Calculated properties

Q: What does PBE give for orthorhombic Pt5Ni3 in Cmm2, orthorhombic?
A: The conventional cell volume is 225.4 Å³ and the number of atoms in the cell is 16.

Task: estimate the r2SCAN result for Rh2Sb in Fm-3m.
Answer: conventional cell volume 215.4 Å³ and number of atoms in the cell 12

Task: estimate the r2SCAN result for rhombohedral Mo3NiGe3Si in R3, rhombohedral.
Answer: conventional cell volume (hexagonal axes) 348.2 Å³, number of formula units Z 3 and volume per atom 14.51 Å³

Q: What does MACE-MPA-0 (machine-learned potential) give for trigonal Mo2CuCo in P3m1, trigonal?
A: The conventional cell volume is 55.84 Å³, the number of formula units Z is 1 and the volume per atom is 13.96 Å³.

Task: estimate the MACE-MPA-0+D3(BJ) (machine-learned potential) result for cubic SrZrO3 in Pm-3m.
Answer: conventional cell volume 72.73 Å³ and number of formula units Z 1

Q: What does r2SCAN give for hexagonal W2RuN in P-6m2, hexagonal?
A: The conventional cell volume is 49.92 Å³ and the number of atoms in the cell is 4.

Task: estimate the PET-OMat-S (machine-learned potential) result for rhombohedral Y2O3 in R-3c, rhombohedral.
Answer: conventional cell volume (hexagonal axes) 442.5 Å³ and number of formula units Z 6

Task: estimate the r2SCAN result for KHC3O2 in P21/c.
Answer: conventional cell volume (28 atoms) 357.6 Å³

Q: What does MACE-MPA-0 (machine-learned potential) give for MoO3 in P6/mmm?
A: The conventional cell volume is 43.85 Å³ and the number of atoms in the cell is 4.

Q: What does PBEsol give for LaAu4Sn in F-43m?
A: The conventional cell volume (Z = 4) is 500.4 Å³.

Task: estimate the PBEsol result for monoclinic Cu2AlGaBr8 in C2, monoclinic.
Answer: conventional cell volume 690.6 Å³ and number of formula units Z 2

Task: estimate the PET-OMat-S (machine-learned potential) result for tetragonal MgZn2S3 in I-4m2, tetragonal.
Answer: conventional cell volume (12 atoms) 253.7 Å³ and volume per atom 21.14 Å³

Q: What does r2SCAN give for CuAl(PO4)F in P-1?
A: The conventional cell volume is 166.4 Å³ and the number of formula units Z is 2.

Q: What does PBE give for orthorhombic Mg4CdO5 in Immm, orthorhombic?
A: The conventional cell volume is 210.3 Å³ and the number of formula units Z is 2.

Q: What does HSE06 give for monoclinic Zr2Te3SeCl4 in Cm, monoclinic?
A: The conventional cell volume (Z = 2) is 643.3 Å³ and the volume per atom is 32.16 Å³.

Task: estimate the r2SCAN+rVV10 result for M-type LuTaO4 in C2/c, monoclinic.
Answer: conventional cell volume 281.0 Å³ and number of atoms in the cell 24

Task: estimate the r2SCAN result for tetragonal CsCu2F7 in I4/mmm, tetragonal.
Answer: conventional cell volume 1134 Å³ and number of atoms in the cell 80

Q: What does rev-vdW-DF2 give for monoclinic NaBiO2 in Pm, monoclinic?
A: The conventional cell volume is 61.28 Å³, the number of atoms in the cell is 4 and the volume per atom is 15.32 Å³.

Task: estimate the r2SCAN result for hexagonal MnSi2 in P6222, hexagonal.
Answer: conventional cell volume 103.2 Å³ and number of formula units Z 3

Task: estimate the HSE06 result for trigonal Sr3Mg2Ag2As4 in P-3m1, trigonal.
Answer: conventional cell volume 276.5 Å³ and number of formula units Z 1

Task: estimate the optB86b-vdW result for Be2C in Fm-3m.
Answer: conventional cell volume 81.51 Å³ and number of formula units Z 4

Task: estimate the PBEsol result for orthorhombic Pd4Cd2Ag3 in Immm, orthorhombic.
Answer: conventional cell volume 290.2 Å³ and number of atoms in the cell 18

Q: What does r2SCAN give for triclinic Rb3NbO2(O2)2 in P1, triclinic?
A: The conventional cell volume (Z = 2) is 387.8 Å³ and the volume per atom is 19.39 Å³.

Q: What does PET-OMat-S (machine-learned potential) give for cubic ordered CoAl0.75Ga1.25 in P-43m, cubic?
A: The conventional cell volume (12 atoms) is 181.7 Å³.

Q: What does r2SCAN give for orthorhombic GdPtGe in Pnma, orthorhombic?
A: The conventional cell volume (Z = 4) is 237.4 Å³.

Q: What does r2SCAN give for monoclinic K2IrH2F8 in P21/c, monoclinic?
A: The conventional cell volume is 368.2 Å³, the number of formula units Z is 2 and the volume per atom is 14.16 Å³.

Q: What does r2SCAN+rVV10 give for Na3Cu4Se4 in P2/m?
A: The conventional cell volume (Z = 1) is 212.2 Å³.

Task: estimate the r2SCAN result for rhombohedral In7NP6 in R3m, rhombohedral.
Answer: conventional cell volume (hexagonal axes, 42 atoms) 1017 Å³

Task: estimate the r2SCAN result for L12 TiIr3 in Pm-3m, cubic.
Answer: conventional cell volume (Z = 1) 57.08 Å³

Q: What does PBEsol give for tetragonal CaSrNb2O6 in P4/mmm, tetragonal?
A: The conventional cell volume is 128.0 Å³ and the number of formula units Z is 1.

Task: estimate the PET-MAD-S 1.6+D3(BJ) (machine-learned potential) result for trigonal ordered Ga0.875Al0.125Te0.25Se0.75 in P3m1, trigonal.
Answer: conventional cell volume 412.7 Å³ and number of atoms in the cell 16

Q: What does LDA give for cubic LiVOsPb in F-43m, cubic?
A: The conventional cell volume is 237.7 Å³ and the number of formula units Z is 4.